We ran r²SCAN on Pd₇In₅ (001) (space group C2/m) and found that its adsorption energy of OOH by r2SCAN is 3.15 eV.